DFT results

According to HSE06 hybrid DFT, the (10-10) surface of LaAg3Zn2 [P63/mmc] (7.9 Å film) (remark: doubtful: the cells may differ in a second way, such as a distortion that only some of them made, so their differences needn't come from the stated change) has a work function of 4.09 eV.
At the r2SCAN meta-GGA level, the (01-12) face of S3 Se4 Si1 Y8 [R-3m] (Y4SiSe2S termination above 2 Y) shows a work function of 2.76 eV.
At the HSE06 hybrid DFT level, a 2D sheet of tantalum carbosulfide shows a work function of 5.51 eV.
According to r2SCAN+rVV10, the (0001) face of Hf2 N5 Rb1 Zr2 [R-3m] has a work function of 2.51 eV.